Calculated properties

monoclinic lanthanum copper oxide LaCu3O6 (C2/c) by r2SCAN => unit cell volume (Z = 8) 987.2 Å³
orthorhombic W3S8O (Cmmm) by r2SCAN => unit cell volume (24 atoms) 631.2 Å³
orthorhombic thorium tin telluride ThSnTe4 (Cmc2_1) by rev-vdW-DF2 => unit cell volume (Z = 4) 844.6 Å³
tetragonal Cs3MgIBr4 (I4/mcm) by r2SCAN => unit cell volume 1536 Å³, number of atoms in the cell 36, volume per atom 42.66 Å³